First-principles data

[r2SCAN+U] Ba2CrO4 in Pnma: V_zz at the Cr nucleus = 1.28 ×10²¹ V/m², asymmetry parameter η of the Cr EFG tensor = 0.08, modulus of the chromium nuclear quadrupole coupling e²Qq/h = 4.63 MHz, highest NQR transition frequency for Cr = 2.31 MHz
[r2SCAN+rVV10] C16H17NO3S in P-1: V_zz at the N nucleus = -3.95 ×10²¹ V/m², asymmetry parameter η of the N EFG tensor = 0.57, modulus of the nitrogen nuclear quadrupole coupling e²Qq/h = 1.95 MHz, highest NQR transition frequency for N = 1.74 MHz, V_zz at the S nucleus = -18.1 ×10²¹ V/m², asymmetry parameter η of the S EFG tensor = 0.91
[DFT-r2SCAN] EuH2 in Pnma: V_zz at the Eu nucleus = -6.69 ×10²¹ V/m², asymmetry parameter η of the Eu EFG tensor = 0.94, modulus of the europium nuclear quadrupole coupling e²Qq/h = 146 MHz, highest NQR transition frequency for Eu = 39.0 MHz
[r2SCAN+rVV10] LaSn2Bi3 in Pmc21: V_zz at the La nucleus = -2.23 ×10²¹ V/m², asymmetry parameter η of the La EFG tensor = 0.58, modulus of the lanthanum nuclear quadrupole coupling e²Qq/h = 11.1 MHz, highest NQR transition frequency for La = 2.30 MHz
[DFT-r2SCAN] Mg2FeRuP2 in Ibam: V_zz at the Ru nucleus = 4.12 ×10²¹ V/m², asymmetry parameter η of the Ru EFG tensor = 0.57, modulus of the ruthenium nuclear quadrupole coupling e²Qq/h = 45.8 MHz, highest NQR transition frequency for Ru = 13.0 MHz, V_zz at the P nucleus = -3.02 ×10²¹ V/m², asymmetry parameter η of the P EFG tensor = 0.11
[DFT-r2SCAN] K3TlAc2O6 in C2/m: V_zz at the Tl nucleus = 6.12 ×10²¹ V/m², asymmetry parameter η of the Tl EFG tensor = 0.06, V_zz at the Ac nucleus = 37.7 ×10²¹ V/m², asymmetry parameter η of the Ac EFG tensor = 0.05
[r2SCAN+U+rVV10] Cs2VCl4F2 in C2/m: V_zz at the F nucleus = 4.97 ×10²¹ V/m², asymmetry parameter η of the F EFG tensor = 0.20
[DFT-r2SCAN] La5Pt2Sb in I4/mcm: V_zz at the Sb nucleus = -1.80 ×10²¹ V/m², asymmetry parameter η of the Sb EFG tensor = 0.00, modulus of the antimony nuclear quadrupole coupling e²Qq/h = 23.6 MHz, highest NQR transition frequency for Sb = 7.09 MHz
[DFT-r2SCAN] Ca3Ag2Au4 in C2/m: V_zz at the Ag nucleus = 6.20 ×10²¹ V/m², asymmetry parameter η of the Ag EFG tensor = 0.05
[r2SCAN+U+rVV10] RbAgMn2Br6 in C2/c: V_zz at the Rb nucleus = -2.77 ×10²¹ V/m², asymmetry parameter η of the Rb EFG tensor = 0.21, modulus of the rubidium nuclear quadrupole coupling e²Qq/h = 8.95 MHz, highest NQR transition frequency for Rb = 4.51 MHz, V_zz at the Ag nucleus = -5.51 ×10²¹ V/m², asymmetry parameter η of the Ag EFG tensor = 0.04
[DFT-r2SCAN] TlScCr2O8 in P-3m1: V_zz at the Tl nucleus = -9.62 ×10²¹ V/m², asymmetry parameter η of the Tl EFG tensor = 0.00, V_zz at the Sc nucleus = -1.09 ×10²¹ V/m², asymmetry parameter η of the Sc EFG tensor = 0.00, modulus of the scandium nuclear quadrupole coupling e²Qq/h = 5.79 MHz, highest NQR transition frequency for Sc = 1.24 MHz
[DFT-r2SCAN] YAg3Sc2S6 in C2/m: V_zz at the Y nucleus = 3.52 ×10²¹ V/m², asymmetry parameter η of the Y EFG tensor = 0.37, V_zz at the Sc nucleus = -0.66 ×10²¹ V/m², asymmetry parameter η of the Sc EFG tensor = 0.53, modulus of the scandium nuclear quadrupole coupling e²Qq/h = 3.51 MHz, highest NQR transition frequency for Sc = 0.731 MHz
[DFT-r2SCAN] Y5Cu2Te in I4/mcm: V_zz at the Cu nucleus = 3.17 ×10²¹ V/m², asymmetry parameter η of the Cu EFG tensor = 0.55, modulus of the copper nuclear quadrupole coupling e²Qq/h = 16.8 MHz, highest NQR transition frequency for Cu = 8.84 MHz, V_zz at the Te nucleus = -2.03 ×10²¹ V/m², asymmetry parameter η of the Te EFG tensor = 0.00
[DFT-r2SCAN] kesterite Cu2ZnSiSe4: V_zz at the Zn nucleus = -0.83 ×10²¹ V/m², asymmetry parameter η of the Zn EFG tensor = 0.00, modulus of the zinc nuclear quadrupole coupling e²Qq/h = 2.44 MHz, highest NQR transition frequency for Zn = 0.733 MHz, V_zz at the Si nucleus = 0.024 ×10²¹ V/m², asymmetry parameter η of the Si EFG tensor = 0.00
[DFT-r2SCAN] ZnMnGa4S8 in P-4: V_zz at the Zn nucleus = 1.42 ×10²¹ V/m², asymmetry parameter η of the Zn EFG tensor = 0.00, modulus of the zinc nuclear quadrupole coupling e²Qq/h = 4.19 MHz, highest NQR transition frequency for Zn = 1.26 MHz, V_zz at the Mn nucleus = 1.24 ×10²¹ V/m², asymmetry parameter η of the Mn EFG tensor = 0.01
[DFT-r2SCAN] Cu6Au12Ge in R-3: V_zz at the Cu nucleus = 0.46 ×10²¹ V/m², asymmetry parameter η of the Cu EFG tensor = 0.81, modulus of the copper nuclear quadrupole coupling e²Qq/h = 2.45 MHz, highest NQR transition frequency for Cu = 1.35 MHz, V_zz at the Ge nucleus = -1.56 ×10²¹ V/m², asymmetry parameter η of the Ge EFG tensor = 0.00
[r2SCAN+rVV10] α-RhBi4: V_zz at the Bi nucleus = 25.5 ×10²¹ V/m², asymmetry parameter η of the Bi EFG tensor = 0.09, modulus of the bismuth nuclear quadrupole coupling e²Qq/h = 261 MHz, highest NQR transition frequency for Bi = 43.4 MHz
[DFT-r2SCAN] NbPt2Cu in I4/mmm: V_zz at the Nb nucleus = 0.39 ×10²¹ V/m², asymmetry parameter η of the Nb EFG tensor = 0.00, modulus of the niobium nuclear quadrupole coupling e²Qq/h = 3.01 MHz, highest NQR transition frequency for Nb = 0.502 MHz, V_zz at the Cu nucleus = -0.46 ×10²¹ V/m², asymmetry parameter η of the Cu EFG tensor = 0.00
[DFT-r2SCAN] Pd5Zn2Al in I4/mmm: V_zz at the Zn nucleus = -1.12 ×10²¹ V/m², asymmetry parameter η of the Zn EFG tensor = 0.00, modulus of the zinc nuclear quadrupole coupling e²Qq/h = 3.29 MHz, highest NQR transition frequency for Zn = 0.987 MHz, V_zz at the Al nucleus = -0.34 ×10²¹ V/m², asymmetry parameter η of the Al EFG tensor = 0.00
[DFT-r2SCAN] Ac2MnN4 in P21/m: V_zz at the Mn nucleus = 1.89 ×10²¹ V/m², asymmetry parameter η of the Mn EFG tensor = 0.27, modulus of the manganese nuclear quadrupole coupling e²Qq/h = 15.1 MHz, highest NQR transition frequency for Mn = 4.45 MHz
[DFT-r2SCAN] La3PdPt2Pb3 in P-62m: V_zz at the La nucleus = -3.50 ×10²¹ V/m², asymmetry parameter η of the La EFG tensor = 0.92, modulus of the lanthanum nuclear quadrupole coupling e²Qq/h = 17.4 MHz, highest NQR transition frequency for La = 3.40 MHz, asymmetry parameter η of the Pd EFG tensor = 0.00
[DFT-r2SCAN] LaCu2GeSi in I4mm: V_zz at the Si nucleus = 2.91 ×10²¹ V/m², asymmetry parameter η of the Si EFG tensor = 0.00
[r2SCAN+rVV10] Ba7SbSe5 in Cmcm: V_zz at the Sb nucleus = -12.8 ×10²¹ V/m², asymmetry parameter η of the Sb EFG tensor = 0.62, modulus of the antimony nuclear quadrupole coupling e²Qq/h = 167 MHz, highest NQR transition frequency for Sb = 47.2 MHz
[DFT-r2SCAN] La2AgGa3 in P3m1: V_zz at the Ag nucleus = 16.2 ×10²¹ V/m², asymmetry parameter η of the Ag EFG tensor = 0.00